According to r2SCAN+rVV10, hexagonal GeTe (germanium monotelluride) (#186) has a calculated density of 4.45 g cm⁻³, a signed distance to the hull of all other phases (positive above) of 156 meV per atom and an energy of cohesion of 3.20 eV/atom. Measurements on GeTe (R3m) find a density of 6.2 g/cm³ and a cohesive energy of 589 kJ/mol (heats of formation).